DFT results

[MACE-MPA-0+D3(BJ) (machine-learned potential)] Au2ClI [P4mm]: lowest optical phonon frequency at Γ (imaginary shown as negative) = -62.03 1/cm
[DFT (LDA)] B3 AlAs, +4.5% strain along [001], no Poisson relaxation: lowest optical phonon frequency at Γ (imaginary shown as negative) = 343.1 1/cm
[SevenNet-l3i5 (machine-learned potential)] CrTaTe4 [Cmmm]: lowest optical phonon frequency at Γ (imaginary shown as negative) = -34.96 1/cm
[PET-MAD-S 1.6 (machine-learned potential)] A15 SnTa3: lowest optical phonon frequency at Γ (imaginary shown as negative) = 59.53 1/cm
[SevenNet-l3i5 (machine-learned potential)] hafnium titanium carbide (HfTi2C3) [I4/mmm, no. 139]: lowest optical phonon frequency at Γ (imaginary shown as negative) = 165.0 1/cm
[DFT-PBEsol] Pt-Cu compound PtCu3 [Pm-3m, no. 221], uniaxial strain ε = +2.4% along [001]: lowest optical phonon frequency at Γ (imaginary shown as negative) = 136.4 1/cm, phonon-induced electrical resistivity parallel to the basal plane at 300 K = 3.561 μΩ·cm, ρph(300 K) along c = 3.728 μΩ·cm, λ = 0.170, electronic MFP λe (T = 300 K) = 27.71 nm; vs experiment: unstrained PtCu3 (Pm-3m): resistivity 2.7 μΩ cm (298 K, ordered, phonon part only)
[DFT (LDA)] omega-phase Ti, P = 3 GPa: lowest optical phonon frequency at Γ (imaginary shown as negative) = 136.5 1/cm
[MACE-MPA-0 (machine-learned potential)] Ti-Ag compound TiAg3 [P4/mmm, no. 123]: lowest optical phonon frequency at Γ (imaginary shown as negative) = 73.18 1/cm
[DFT-PBEsol] vanadium tungsten silicide (VWSi4) [Cmmm, no. 65]: lowest optical phonon frequency at Γ (imaginary shown as negative) = 178.4 1/cm, λ = 0.178, electronic MFP λe (T = 300 K) = 13.38 nm
[PBE+D3(BJ)] zirconium telluride (ZrTe2) [P-3m1, no. 164], P = 6 GPa: lowest optical phonon frequency at Γ (imaginary shown as negative) = 110.0 1/cm
[MACE-MPA-0+D3(BJ) (machine-learned potential)] rutile O2Sn, -2% equibiaxial strain in (001): lowest optical phonon frequency at Γ (imaginary shown as negative) = 74.03 1/cm
[PET-OMat-S (machine-learned potential)] IrCu [P-6m2], +1.5% biaxial strain in the (0001) plane: lowest optical phonon frequency at Γ (imaginary shown as negative) = 88.00 1/cm
[DFT-PBEsol] Co-W compound CoW2 [Fm-3m, no. 225]: lowest optical phonon frequency at Γ (imaginary shown as negative) = 118.9 1/cm
[PET-OMAD-S (machine-learned potential)] Ru4GeSi3 [R3]: lowest optical phonon frequency at Γ (imaginary shown as negative) = 133.1 1/cm
[DFT-PBEsol] ordered Sc0.5Al0.5N [P-4m2, no. 115]: lowest optical phonon frequency at Γ (imaginary shown as negative) = 268.6 1/cm, isotropic average of the lattice thermal conductivity tensor at 300 K = 83.46 W m⁻¹ K⁻¹, 300 K lattice thermal conductivity (LTC) transverse to the c axis = 96.88 W m⁻¹ K⁻¹, lattice contribution to the c-axis thermal conductivity at 300 K = 56.62 W m⁻¹ K⁻¹, average κL at 300 K (isotopically pure) = 83.52 W m⁻¹ K⁻¹
[Stillinger-Weber (force field)] zinc-blende SZn, +2.4% equibiaxial strain in (001): lowest optical phonon frequency at Γ (imaginary shown as negative) = 462.5 1/cm